Simulation summary

wolframite-type magnesium molybdate, V_Mg defect, growth conditions giving the lowest defect formation energy
functional: r2SCAN with HSE06 band edges
remark: further charges may be stable
defect formation energy at mid-gap: 2.51 eV

lanthanum oxyorthosilicate (La2SiO5) (C2/c, no. 15)
functional: r2SCAN meta-GGA
energy above hull (E_hull): 76 meV atom⁻¹
cohesive energy Ec: 6.87 eV atom⁻¹
density ρ: 4.93 g/cm3

amorphous As0.13Sb0.22P0.1Se0.55
functional: r2SCAN with HSE06's shift
remark: a learned potential made the glass; this method failed a lab check: Tauc gap, between like materials
calculated Tauc gap energy ET: 1.352 eV

Sr2LaInSe5 (Cmc21)
functional: r2SCAN+rVV10
electron DOS effective mass: 0.29 m0
effective density of states in the conduction band at 300 K: 3.9e+18 cm^-3
CB1–CB2 separation: 0.47 eV
effective mass of a hole (m*h): 1.7 m0
density-of-states mass md* for holes: 3.9 m0
valence band effective density of states Nv at 300 K: 2e+20 cm^-3

Pt4Rh (R-3m, no. 166)
functional: DFT-LDA
electronic DOS in a window of about ±0.4 eV centered on the Fermi energy: 1.564 states/eV per atom

FeV5 (Cmmm, no. 65)
functional: r2SCAN meta-GGA
ħω_p: 5.12 eV
√⟨v_F²⟩: 3.75 ×10⁵ m/s
ρ·λ: 7.67 ×10⁻¹⁶ Ω m²
minimum plasma frequency: 3.91 eV
plasma frequency along the direction where it is highest: 5.64 eV
resistivity–mean free path product along the best axis: 6.27 ×10⁻¹⁶ Ω m²

Cu (100) [Fm-3m]/AgAlO2 (10-10) [P63/mmc] interface
functional: r2SCAN+rVV10
remark: this method failed a lab check: work of separation
ideal work of separation (W_sep): 1.57 J/m^2

Gd2(C2O4)(HPO3)2·4H2O (P-1, no. 2)
functional: r2SCAN meta-GGA
net magnetic moment μ: 0.0 μB/atom

AcBiOS2 (P4/nmm, no. 129)
functional: r2SCAN meta-GGA
mean Bi Bader volume: 24.1 Å3
mean Ac Bader volume: 22.6 Å3
mean O Bader volume: 13.6 Å3
mean S Bader volume: 30.4 Å3

I2PdSe4Te2 (P-1, no. 2)
functional: r2SCAN+rVV10
average Bader charge of Pd: 0.03 e
average Bader charge of Te: 0.55 e
average Bader charge of Se: -0.14 e
average Bader charge of I: -0.27 e

La in Al at 750 K
functional: r2SCAN meta-GGA
ΔG_seg (bulk → GB): -1.68 eV
minimum segregation energy: -2.38 eV
volume change per solute atom: 27.0 Å3

Ga2Mg2Te5 (P-3m1, no. 164)
functional: r2SCAN and r2SCAN+rVV10
electronic dielectric constant: 8.42
ionic dielectric constant: 5.20
refraction index: 2.90
linear birefringence: 0.048
below-gap reflectance: 0.238
electronic polarizability αe: 45.4 Å³ per formula unit